{"compound": "strontium yttrium chromium nitride SrY₂CrN₄", "space_group": "#63", "method": "DFT-r2SCAN", "main component Vzz of the EFG tensor at Cr [×10²¹ V/m²]": -2.21, "quadrupole asymmetry parameter for chromium": 0.87, "Cr quadrupolar coupling magnitude [MHz]": 8.00, "highest zero-field quadrupole resonance frequency of the Cr nuclei [MHz]": 4.47}
{"compound": "nickel platinum tantalum oxide NiPtTaO₆", "space_group": "#102", "method": "r2SCAN+U", "main component Vzz of the EFG tensor at Ni [×10²¹ V/m²]": -0.33, "quadrupole asymmetry parameter for nickel": 0.35, "Ni quadrupolar coupling magnitude [MHz]": 1.29, "highest zero-field quadrupole resonance frequency of the Ni nuclei [MHz]": 0.658, "main component Vzz of the EFG tensor at Ta [×10²¹ V/m²]": -9.51, "quadrupole asymmetry parameter for tantalum": 0.94}
{"compound": "CuCrP₂S₆", "space_group": "#14", "method": "r2SCAN+rVV10", "main component Vzz of the EFG tensor at Cu [×10²¹ V/m²]": 6.16, "quadrupole asymmetry parameter for copper": 0.05, "Cu quadrupolar coupling magnitude [MHz]": 32.8, "highest zero-field quadrupole resonance frequency of the Cu nuclei [MHz]": 16.4, "main component Vzz of the EFG tensor at Cr [×10²¹ V/m²]": -1.02, "quadrupole asymmetry parameter for chromium": 0.93}
{"compound": "ScZnGaSn intermetallic", "space_group": "#47", "method": "DFT-r2SCAN", "main component Vzz of the EFG tensor at Sc [×10²¹ V/m²]": -0.74, "quadrupole asymmetry parameter for scandium": 0.64, "Sc quadrupolar coupling magnitude [MHz]": 3.95, "highest zero-field quadrupole resonance frequency of the Sc nuclei [MHz]": 0.809, "main component Vzz of the EFG tensor at Zn [×10²¹ V/m²]": 2.51, "quadrupole asymmetry parameter for zinc": 0.10}
{"compound": "Zr₂TeSe₂", "space_group": "#15", "method": "DFT-r2SCAN", "main component Vzz of the EFG tensor at Zr [×10²¹ V/m²]": -2.26, "quadrupole asymmetry parameter for zirconium": 0.75, "Zr quadrupolar coupling magnitude [MHz]": 9.60, "highest zero-field quadrupole resonance frequency of the Zr nuclei [MHz]": 2.65, "main component Vzz of the EFG tensor at Te [×10²¹ V/m²]": 5.40, "quadrupole asymmetry parameter for tellurium": 0.28}
{"compound": "Sc₂Se₂S", "space_group": "#71", "method": "DFT-r2SCAN", "main component Vzz of the EFG tensor at Sc [×10²¹ V/m²]": 1.58, "quadrupole asymmetry parameter for scandium": 0.09, "Sc quadrupolar coupling magnitude [MHz]": 8.42, "highest zero-field quadrupole resonance frequency of the Sc nuclei [MHz]": 1.80, "main component Vzz of the EFG tensor at Se [×10²¹ V/m²]": 3.28, "quadrupole asymmetry parameter for selenium": 0.39}
{"compound": "CaSnGeCl₆", "space_group": "#102", "method": "r2SCAN+rVV10", "main component Vzz of the EFG tensor at Ge [×10²¹ V/m²]": -1.31, "quadrupole asymmetry parameter for germanium": 0.08, "Ge quadrupolar coupling magnitude [MHz]": 6.20, "highest zero-field quadrupole resonance frequency of the Ge nuclei [MHz]": 1.03}
{"compound": "strontium rhodium nitride Sr₆RhN", "space_group": "#12", "method": "r2SCAN+rVV10", "main component Vzz of the EFG tensor at Rh [×10²¹ V/m²]": 4.83}
{"compound": "BaLa₂Ga₆ intermetallic", "space_group": "#191", "method": "DFT-r2SCAN", "main component Vzz of the EFG tensor at Ba [×10²¹ V/m²]": 0.52, "quadrupole asymmetry parameter for barium": 0.00, "Ba quadrupolar coupling magnitude [MHz]": 2.98, "highest zero-field quadrupole resonance frequency of the Ba nuclei [MHz]": 1.49, "main component Vzz of the EFG tensor at La [×10²¹ V/m²]": 2.29, "quadrupole asymmetry parameter for lanthanum": 0.00}
{"compound": "RhPt3B2", "space_group": "Pm", "method": "DFT-r2SCAN", "main component Vzz of the EFG tensor at Rh [×10²¹ V/m²]": 2.71, "quadrupole asymmetry parameter for rhodium": 0.47}
{"compound": "Ba₃Cr₂SbO₉", "space_group": "#40", "method": "r2SCAN+U", "main component Vzz of the EFG tensor at Cr [×10²¹ V/m²]": -4.86, "quadrupole asymmetry parameter for chromium": 0.25, "Cr quadrupolar coupling magnitude [MHz]": 17.6, "highest zero-field quadrupole resonance frequency of the Cr nuclei [MHz]": 8.91, "main component Vzz of the EFG tensor at Sb [×10²¹ V/m²]": -1.33, "quadrupole asymmetry parameter for antimony": 0.78}
{"compound": "Ta₃Nb₄Co₆ intermetallic", "space_group": "#166", "method": "DFT-r2SCAN", "main component Vzz of the EFG tensor at Co [×10²¹ V/m²]": 1.65, "quadrupole asymmetry parameter for cobalt": 0.67, "Co quadrupolar coupling magnitude [MHz]": 16.8, "highest zero-field quadrupole resonance frequency of the Co nuclei [MHz]": 3.43}
{"compound": "MnAuAl₂ intermetallic", "space_group": "#123", "method": "DFT-r2SCAN", "main component Vzz of the EFG tensor at Mn [×10²¹ V/m²]": 3.46, "quadrupole asymmetry parameter for manganese": 0.00, "Mn quadrupolar coupling magnitude [MHz]": 27.6, "highest zero-field quadrupole resonance frequency of the Mn nuclei [MHz]": 8.28, "main component Vzz of the EFG tensor at Al [×10²¹ V/m²]": 0.28, "quadrupole asymmetry parameter for aluminum": 0.00}
{"compound": "barium iron molybdenum oxide Ba₂FeMoO₆", "space_group": "#71", "method": "r2SCAN+U", "main component Vzz of the EFG tensor at Ba [×10²¹ V/m²]": -1.03, "quadrupole asymmetry parameter for barium": 0.79, "Ba quadrupolar coupling magnitude [MHz]": 5.88, "highest zero-field quadrupole resonance frequency of the Ba nuclei [MHz]": 3.23, "main component Vzz of the EFG tensor at Fe [×10²¹ V/m²]": 17.8, "quadrupole asymmetry parameter for iron": 0.14}
{"compound": "La₄CuSn₈ intermetallic", "space_group": "#25", "method": "DFT-r2SCAN", "main component Vzz of the EFG tensor at Cu [×10²¹ V/m²]": 0.53, "quadrupole asymmetry parameter for copper": 0.01, "Cu quadrupolar coupling magnitude [MHz]": 2.83, "highest zero-field quadrupole resonance frequency of the Cu nuclei [MHz]": 1.41}
{"compound": "cobalt vanadium sulfide CoV₄S₈", "space_group": "#194", "method": "DFT-r2SCAN", "main component Vzz of the EFG tensor at Co [×10²¹ V/m²]": 6.87, "quadrupole asymmetry parameter for cobalt": 0.00, "Co quadrupolar coupling magnitude [MHz]": 69.8, "highest zero-field quadrupole resonance frequency of the Co nuclei [MHz]": 14.9}